We ran r2SCAN+rVV10 on trigonal SiO2(10-10) deposited on SnSe(100) [Pnma] and found that its shortest distance across is 2.00 Å.
We ran r2SCAN+rVV10 on cubic Cs(110) deposited on cubic ZnS(110) and found that its shortest distance across is 3.29 Å and its interface dipole is -1.85 eV.
When hexagonal LaGa2(10-11) deposited on cubic SrZrO3(110) is calculated with r2SCAN+rVV10, the shortest distance across is 2.31 Å and the interface dipole is 0.689 eV.
When cubic LaMg(111) deposited on rhombohedral La4Ti3O12(0001) is calculated with r2SCAN+rVV10, the shortest distance across is 2.04 Å and the interface dipole is 1.51 eV.
When cubic Au(110) deposited on orthorhombic Al2TiO5(010) is calculated with r2SCAN+rVV10, the shortest distance across is 2.25 Å and the interface dipole is -0.00752 eV.
When rhombohedral NiS(02-21) deposited on cubic CdTe(110) is calculated with r2SCAN+rVV10, the shortest distance across is 2.58 Å and the interface dipole is 0.59 eV.
We ran r2SCAN+rVV10 on orthorhombic Hf3AlN(010) deposited on trigonal Se(10-10) and found that its shortest distance across is 2.58 Å and its interface dipole is -0.50 eV.
When cubic Ca(111) deposited on trigonal CaCd2P2(0001) is calculated with r2SCAN+rVV10, the shortest distance across is 2.71 Å and the interface dipole is -0.64 eV.
When tetragonal MoSi2(110) deposited on trigonal BaMg2As2(0001) is calculated with r2SCAN+rVV10, the shortest distance across is 2.58 Å and the interface dipole is 1.17 eV.
When Fm-3m Au(111) on I-42m Zr3GeO8(001), fit 2 is calculated with r2SCAN+rVV10, the shortest distance across is 2.45 Å and the interface dipole is 0.485 eV.
When tetragonal NbP(001) deposited on hexagonal CaIn2P2(0001) is calculated with r2SCAN+rVV10, the shortest distance across is 2.90 Å.
When monoclinic Cu6Sn5(110) deposited on cubic SrCl2(111), coincidence cell 2 is calculated with r2SCAN+rVV10, the shortest distance across is 2.30 Å and the interface dipole is 0.635 eV.